{"formula": "Na3Ba3Sb2Bi", "sg": "#189", "xc": "DFT (PBEsol)", "unit-cell volume (9 atoms) [Å³]": 312.1}
{"formula": "AuAl", "sg": "Pnma", "xc": "r2SCAN+rVV10", "unit-cell volume (Z = 4) [Å³]": 136.6}
{"formula": "NaLuO2", "sg": "#166", "xc": "DFT (PBEsol)", "unit-cell volume (hexagonal axes, Z = 3) [Å³]": 155.9, "volume per atom [Å³]": 12.99}
{"formula": "ordered Mg0.5Zn0.5Co2", "sg": "#216", "xc": "r2SCAN meta-GGA", "unit-cell volume (24 atoms) [Å³]": 304.3}